First-principles data

orthorhombic InZn5Mg6 (space group Imm2, #44) / PBEsol / calculated band gap 0.00 eV